Calculations on orthorhombic Be2Os(CN)6 [Immm, no. 71] with PBEsol yield a volume of the unit cell of 561.6 Å³ and a number of atoms in the cell of 30. With SevenNet-l3i5 (machine-learned potential), we obtain for D023 MnPd3 [I4/mmm] a volume of the unit cell (16 atoms) of 244.5 Å³ and a volume per atom of 15.28 Å³.